CuInAl4Se8 [C2] by r²SCAN → E(VB) − E(VB−1) 0.00 eV
Ti4CuGa [Cmmm] by r²SCAN → spectral width of the indefinite-permittivity range 0.00 eV, average imaginary part of the interband relative permittivity (800–2500 nm) 26
Sc7As2Te2 [Imm2] by r²SCAN → volume-normalized absorption cross section of a small nanosphere in water (400–700 nm) 16 μm²/μm³, volume-normalized absorption cross section of a small nanosphere in water (700–1350 nm) 9.2 μm²/μm³
MnFe3PtCo [Pmm2] by HSE06 → net magnetic moment μ 2.50 μB/atom
chalcopyrite CuBSe2 [I-42d] by ensemble Monte Carlo (on r²SCAN's valleys corrected by HSE06) → electron drift velocity vd at E = 100 kV/cm 0.96 10⁷ cm/s
ScPd5Si [P4/mmm] by r²SCAN → worst-axis resistivity scaling figure of merit ρ0 × λ 30.3 ×10⁻¹⁶ Ω m²
Ba2CuF6 [Cmce] by r²SCAN+U+rVV10 (remark: the magnetic order is undecided) → maximum magnetic moment on an individual atom 0.79 Bohr magnetons, μ_0M_s 0.09 T, lowest energy among non-FM spin configurations, referenced to FM 0.0 meV per magnetic atom
KLaO2 [R-3m], at 300 K by r²SCAN → median vg (heat carriers, lowest-κ direction) 2.0 km s⁻¹, median phonon scattering time for heat-carrying modes in the direction of poorest heat conduction 14 ps
ScRuPdAl [P4mm] by r²SCAN → average net Bader charge per Sc atom 1.55 e, average net Bader charge per Ru atom -1.90 e, average net Bader charge per Pd atom -1.40 e, average net Bader charge per Al atom 1.75 e
Gd3Fe4CmO12 [Pm] by r²SCAN+U → electron band mass 6.20 m₀
Pb2YRuO6 [C2/m] by r²SCAN → shear elastic modulus 46 GPa, Young's modulus 124 GPa
EuCdPb [P63mc] by r²SCAN → average net Bader charge per Eu atom 1.23 e, average net Bader charge per Cd atom -0.28 e, average net Bader charge per Pb atom -0.96 e
Cu2STe [P4mm] by LDA → electronic DOS in a window of about ±0.2 eV centered on the Fermi energy 0.629 states/eV per atom, mean Fermi velocity ⟨vF⟩ 4.423 10⁵ m/s
Al2SbBi [I-42d] by PET-OMAD-S (machine-learned potential) → elastic stiffness coefficient c44 34.41 GPa, Poisson's ratio (Voigt–Reuss–Hill average) 0.262, polycrystalline longitudinal sound velocity 3.933 km s⁻¹, transverse sound velocity vt of the polycrystalline aggregate 2.235 km s⁻¹, Debye characteristic temperature from elastic data 236.8 K
WNbC2 [Pmm2], on the lattice of WMoC2 by r²SCAN-L → electronic DOS in a window of about ±0.2 eV centered on the Fermi energy 0.605 states/eV per atom, mean Fermi velocity ⟨vF⟩ 3.787 10⁵ m/s
TaPt [P4/nmm], -1.5% biaxial strain in the (100) plane by r²SCAN → lowest zone-center optical phonon frequency (negative if imaginary) 113.3 1/cm
Ca6AlSb2 [P-62m] by r²SCAN+rVV10 → total spin mag. moment incl. SO coupling 0.97 μB per formula unit
Dy(H2PO2)3 [C2/m] by r²SCAN+rVV10 → vertical distance between the top and bottom atoms of a layer 6.73 Å, repeat distance per layer in the bulk 5.84 Å, shortest interlayer contact 2.44 Å
Tl2GaCrF6 [Pmmn] by r²SCAN+U → calculated band gap 2.84 eV
LiRaYO3 [Cmcm] by r²SCAN → electron effective mass along a 0.28 m₀, electron effective mass me* along the b direction 0.79 m₀, electron effective mass along [001] 1.1 m₀
K2PuCl5 [Pnma] by r²SCAN+rVV10 → shear elastic modulus 13.5 GPa, Young's modulus 34.2 GPa, lateral contraction ratio ν 0.26, mass density 3.87 g/cm3, bulk modulus 23.2 GPa, elastic anisotropy index Aᵁ 0.37
La6RuBi2 [P-62m] by r²SCAN+rVV10 → average net Bader charge per La atom 0.91 e, average net Bader charge per Ru atom -2.07 e, average net Bader charge per Bi atom -1.71 e
Sc3Pt on amorphous HfSiO4 by r²SCAN (remark: a learned potential made the glass; this method failed a lab check: effective work function on HfO₂) → effective work function 3.725 eV
DyMn2O6 [P-31m] by HSE06 (remark: not the ground state; doubtful: the cell isn't fully relaxed) → net magnetic moment μ 1.33 μB/atom
SrCa2I6 [P-6] by PBEsol → electron band mass 0.47 m₀
Sc5MgIn4 [Pmmm] by r²SCAN → plasma energy ħω_p 2.87 eV, √⟨v_F²⟩ 3.58 ×10⁵ m/s, ρλ 24.2 ×10⁻¹⁶ Ω m², lowest Drude plasma frequency 2.22 eV, ωp,max 3.34 eV, ρλ along the most favorable axis 19.4 ×10⁻¹⁶ Ω m²
V3Si/Si(100), with segregated P by r²SCAN with HSE06 band edges (remark: this method failed its lab check) → φBn 0.54 eV, φBp 0.58 eV
Ba3Zn2Bi4 [C2/m] by r²SCAN+rVV10 → stiffness matrix element C46 4.8 GPa
Sc2Si4O11 [P-1], +0.8% uniaxial strain along [100] by rev-vdW-DF2 → strain-induced change in total energy 0.312 meV/atom, longitudinal stress in uniaxial tension (+) or compression (−) 1.005 GPa
angelellite (Fe4O3(AsO4)2) [P-1], (10-2) face, O termination above O by r²SCAN+U → surface energy per unit area 0.71 J/m^2
Ag2BiAsSe4 [Imma] by r²SCAN → DOS at the Fermi level (SOC included) 0.02 per eV per atom
SrPd2SbAs [P4/nmm] by r²SCAN → spectral position of the reflectivity minimum 410 nm, reflectivity at the dip 21 %